Task: estimate the SG4 result for BaPdInSn2 in I4mm, No. 107.
Answer: conventional cell volume (Z = 2) 263.0 Å³ and volume per atom 26.30 Å³

Q: What does r²SCAN give for Ta3Ru in P4/mmm, No. 123?
A: The unit cell volume (Z = 1) is 67.20 Å³.

Q: What does r²SCAN give for LaPb3O in Cmcm, No. 63?
A: The unit cell volume (Z = 4) is 561.6 Å³.

Q: What does r²SCAN give for Sn2O in P-3m1?
A: The conventional cell volume (3 atoms) is 58.38 Å³.

Task: estimate the r²SCAN result for Ru2PtAl3 in P4/mmm, No. 123.
Answer: unit cell volume 81.26 Å³, number of formula units Z 1 and volume per atom 13.54 Å³

Task: estimate the r²SCAN+U result for NaCo2O4 in I41/amd, No. 141.
Answer: volume of the conventional unit cell (Z = 4) 283.1 Å³

Q: What does GGA-PBE give for FePtNi6 in P4/mmm?
A: The unit cell volume (8 atoms) is 93.37 Å³.

Q: What does PET-OMat-S (machine-learned potential) give for MnPt2Ga in Fm-3m?
A: The volume of the conventional unit cell (16 atoms) is 240.5 Å³ and the volume per atom is 15.03 Å³.

Q: What does r²SCAN give for Zr2SiAs3 in P-4m2, No. 115?
A: The cell volume (6 atoms) is 111.3 Å³.

Task: estimate the HSE12 result for NbRuCo in P63/mmc, No. 194.
Answer: cell volume (6 atoms) 79.89 Å³ and volume per atom 13.32 Å³

Task: estimate the r²SCAN result for MgCu2 in P63/mmc, No. 194.
Answer: cell volume 168.4 Å³, number of formula units Z 4 and volume per atom 14.03 Å³

Q: What does HSE give for BaAg2PbS3 in R-3m?
A: The unit cell volume (hexagonal axes) is 1055 Å³, the number of atoms in the cell is 42 and the volume per atom is 25.11 Å³.

Task: estimate the r²SCAN result for Zn13Al2 in R-3m.
Answer: conventional cell volume (hexagonal axes) 747.0 Å³ and number of atoms in the cell 45

Task: estimate the r²SCAN result for Na3ScTi2Se6 in C2/m, No. 12.
Answer: unit cell volume 528.5 Å³ and number of atoms in the cell 24

Task: estimate the rev-vdW-DF2 result for CrP2Se6 in R3, No. 146.
Answer: cell volume V (hexagonal axes, 27 atoms) 649.2 Å³ and volume per atom 24.04 Å³

Q: What does RPBE give for β-uranyl oxide in P21, No. 4 (remark: it relaxed far from the starting structure)?
A: The volume of the unit cell is 717.2 Å³ and the number of formula units Z is 10.

Task: estimate the PBE+D4 result for indium(II) sulfide in R3m, No. 160.
Answer: unit cell volume (hexagonal axes) 313.0 Å³, number of atoms in the cell 12 and volume per atom 26.08 Å³

Q: What does r²SCAN+D3(BJ) give for Bi4SSeTe4 in Cm, No. 8?
A: The volume of the unit cell is 645.1 Å³ and the number of atoms in the cell is 20.

Task: estimate the GGA-PBE result for Hf2ZrTi2N5 in R-3m, No. 166.
Answer: volume of the conventional unit cell (hexagonal axes) 329.2 Å³ and number of formula units Z 3

Task: estimate the HSE06+D3 result for monoclinic thorium dicarbide.
Answer: volume of the conventional unit cell 179.5 Å³ and number of formula units Z 4

Q: What does HSE give for MgZnSe2 in R3m, No. 160?
A: The unit-cell volume (hexagonal axes) is 297.0 Å³ and the number of formula units Z is 3.

Task: estimate the r²SCAN result for Au8Ge in I4/mmm, No. 139.
Answer: cell volume V 317.4 Å³ and number of atoms in the cell 18

Q: What does MACE-MPA-0 (machine-learned potential) give for Ti3CrN4 in Cmmm, No. 65?
A: The cell volume is 147.2 Å³ and the number of atoms in the cell is 16.

Q: What does r²SCAN give for VCoSi2 in P4/nmm, No. 129?
A: The unit-cell volume (Z = 2) is 97.03 Å³ and the volume per atom is 12.13 Å³.